According to MS2, Ti2MnIn in P4/mmm (P = 4 GPa) has a volume of 15.3 Å³ per atom.
According to DFT-r2SCAN, LaAuGa3 in I4mm has an intrinsic resistivity at 300 K of 22.0 uOhm cm.
According to DFT-r2SCAN, LaMgTl in P-62m has a plasma frequency ω_p of 0.73 eV, a √⟨v_F²⟩ of 2.97 ×10⁵ m/s, a figure of merit ρ_0λ of 298 ×10⁻¹⁶ Ω m², a smallest intraband plasma frequency of 0.52 eV, a largest principal value of ω_p of 1.02 eV and a ρλ product along the best axis of 167 ×10⁻¹⁶ Ω m².
According to r2SCAN+SOC, Sc2Fe2CP2 in C2/m has a magnetocrystalline anisotropy energy per unit volume of 0.27 MJ/m³ and a MCA energy of 0.077 meV per magnetic atom.
At the DFT-r2SCAN level, MgHf2Zr3N6 in C2/m shows an elastic stiffness constant C11 of 475 GPa, an elastic stiffness constant C12 of 127 GPa, an elastic stiffness constant C13 of 150 GPa, an elastic stiffness constant C22 of 476 GPa, an elastic stiffness constant C23 of 152 GPa and an elastic stiffness constant C33 of 444 GPa.
At the DFT-HSE06 level, a sulfur dopant on an oxygen site in amorphous LaSiO (atomic ratio La:Si:O = 18.2:18.2:63.6) (average over sites) (remark: this method failed its lab check; a learned potential made the glass) shows a (+2/+1) double donor level above the valence band of 2.47 eV, a (+2/+1) double donor level below the conduction band of 3.37 eV, a (+1/0) donor level above the valence band of 1.31 eV, a (+1/0) donor level below the conduction band of 4.53 eV, a (0/-1) acceptor level above the valence band of 5.57 eV and a (0/-1) acceptor level below the conduction band of 0.27 eV.
At the r2SCAN+D3(BJ) level, C6H16Cu2N2O12 in P-1 (remark: doubtful: two programs disagree under rVV10) shows an a-axis length of 6.766 Å and a unit cell dimension c of 7.844 Å.
According to DFT-r2SCAN, Sr2GaSi2 in C2/m has an absorption cross section per particle volume (C_abs/V) for a small sphere immersed in water, 400 to 700 nm of 13 μm²/μm³ and an absorption cross section per particle volume (C_abs/V) for a small sphere immersed in water, 700 to 1350 nm of 9.2 μm²/μm³.